Computed values

With GGA-PBE, we obtain for Li2AuAl3O6 [C2/m, No. 12] a unit-cell volume (Z = 2) of 253.2 Å³. Calculations on SiGe4 [R-3m, No. 166] with GGA-PBEsol yield a unit-cell volume (hexagonal axes) of 665.2 Å³ and a number of atoms in the cell of 30. Calculations on Ge2WO5 [P-1, No. 2] with r²SCAN yield a unit-cell volume of 374.1 Å³, a number of formula units Z of 4 and a volume per atom of 11.69 Å³. With GGA-PBEsol, we obtain for La2ZrTiSi2 [P-4m2, No. 115] a unit-cell volume of 137.1 Å³ and a number of formula units Z of 1. Calculations on C10H12N2O5 [P21] with r2SCAN+rVV10 yield a unit-cell volume of 466.3 Å³ and a number of atoms in the cell of 58. With rigid-ion Morse (force field), we obtain for Zn2MnO3 [P-3m1] a unit-cell volume of 57.81 Å³, a number of formula units Z of 1 and a volume per atom of 9.636 Å³. With r²SCAN, we obtain for TiRuP [Pnma, No. 62] a unit-cell volume (12 atoms) of 164.3 Å³. With r²SCAN, we obtain for K2Cu2MgSe4 [C2/m, No. 12] a unit-cell volume (18 atoms) of 425.2 Å³.